First-principles data

Mo2O23P4Si4 in P-1, No. 2 by r2SCAN+U → largest phonon frequency in the Brillouin zone 1282 cm^-1, highest zone-center longitudinal optical phonon frequency 1282 cm^-1, phonon band center 535 cm^-1, T_D derived from the average phonon frequency 1027 K, largest phonon DOS gap 171 cm^-1, zero-point energy 99.6 meV per atom
AlMg4 in Immm, No. 71 by DFT-PBEsol → volume per atom 21 A^3/atom
CaInNaO4Sr in P2/c, No. 13 by DFT (r2SCAN) → total magnetic moment per atom 0.0 μB per atom
CGaHfNb in P-3m1, No. 164 by hybrid DFT (HSE06) (remark: without LO-TO splitting) → highest-frequency Γ mode without LO–TO splitting 635 cm^-1